{"compound": "trigonal Ni2Ga3", "space_group": "P-3m1, no. 164", "method": "DFT-r2SCAN", "mean imaginary part of the interband dielectric function from 800 to 2500 nm": 15}
{"compound": "Ir2PtNi", "space_group": "I-4m2", "method": "PET-OMat-S (machine-learned potential)", "lowest ω_opt(Γ) (< 0 if imaginary) [1/cm]": 128.8}
{"compound": "monoclinic ThSe2Cl2", "space_group": "C2/m, no. 12", "method": "MACE-MPA-0 (machine-learned potential)", "remark": "doubtful: it includes the strain energy of another functional's geometry", "formation enthalpy [eV/atom]": -1.72}
{"compound": "monoclinic NaTlPu2Cl8", "space_group": "P2/m, no. 10", "method": "r2SCAN+U", "Pu-site μ_spin magnitude (incl. SOC) [μB]": 4.53}
{"compound": "rhombohedral Bi2SnSe4", "space_group": "R-3m, no. 166", "method": "r2SCAN + SOC", "valence-band spin splitting Δv [meV]": 0.00, "linear spin-splitting coefficient for holes [eV Å]": 0.00, "conduction-electron spin splitting [meV]": 0.00, "conduction-band spin-splitting coefficient α [eV Å]": 0.00}
{"compound": "orthorhombic Sc5TiRu6", "space_group": "Cmmm, no. 65", "method": "DFT-r2SCAN", "Sc 3d PDOS at EF (states/eV/Sc atom)": 0.45, "Ti 3d PDOS at EF (states/eV/Ti atom)": 0.67, "Ru 4d PDOS at EF (states/eV/Ru atom)": 0.63}
{"compound": "BaSrYCu4O8", "space_group": "Amm2", "method": "DFT-r2SCAN", "DOS(EF) [per eV per atom]": 0.16}
{"compound": "monoclinic Zr3Ti4NiSi8", "space_group": "Pm, no. 6", "system": "neutral Si vacancy (site 1 of 8), 32-atom host supercell, chemical potentials taken from the elemental phases", "method": "PET-OMat-S (machine-learned potential)", "ΔEf [eV]": 2.46}
{"compound": "Si0.5Ba0.25P0.25O1.88 glass", "method": "r2SCAN+rVV10", "remark": "a learned potential made the glass", "k_min(300 K) in the Cahill-Pohl model [W/mK]": 0.76, "Cahill-Pohl lower limit to the thermal conductivity at high T [W/mK]": 0.81, "longitudinal wave velocity [km/s]": 4.23, "transverse speed of sound [km/s]": 2.35}
{"compound": "orthorhombic ordered HfSe1.5S0.5", "space_group": "Pmn2_1, no. 31", "method": "r2SCAN+rVV10", "vibrational Helmholtz free energy at 50 K [meV atom⁻¹]": 29, "vibrational Helmholtz free energy at 100 K [meV atom⁻¹]": 24, "vibrational Helmholtz free energy at 200 K [meV atom⁻¹]": 3, "vibrational Helmholtz free energy at 298 K [meV atom⁻¹]": -29, "vibrational Helmholtz free energy at 600 K [meV atom⁻¹]": -170, "vibrational Helmholtz free energy at 1000 K [meV atom⁻¹]": -417}
{"compound": "HgBeTe2", "space_group": "I-42d", "system": "holes", "method": "r2SCAN + SOC", "Seebeck coefficient at 900 K and a carrier concentration of 1e+18 cm⁻³ [uV/K]": 600, "Seebeck coefficient at 900 K and a carrier concentration of 1e+19 cm⁻³ [uV/K]": 408, "Seebeck coefficient at 900 K and a carrier concentration of 1e+20 cm⁻³ [uV/K]": 220, "Seebeck coefficient at 900 K and a carrier concentration of 1e+21 cm⁻³ [uV/K]": 86}
{"compound": "rhombohedral CsKIBr", "space_group": "R3m, no. 160", "method": "r2SCAN+rVV10", "formation energy relative to the convex hull [meV atom⁻¹]": 41, "atomisation energy per atom [eV/atom]": 3.01, "density [g/cc]": 3.51, "formation energy per atom including spin-orbit coupling [eV/atom]": -1.842}